Simulation summary

ensemble Monte Carlo (on r²SCAN's valleys corrected by HSE06) gives hexagonal Sr$_{3}$GaN$_{3}$ [P6$_{3}$/m] a fall of the electrons' velocity between the field of its maximum and twice that field of 38 %, a maximum drift velocity of electrons of 2.23 10⁷ cm/s, a field at which electrons reach 90% of their maximum velocity of 110 kV/cm, an electron mobility along the field by Monte Carlo of 400 cm²/(V s), a field at the electrons' peak velocity of 150 kV/cm and a mean energy of electrons at 300 kV/cm of 0.858 eV.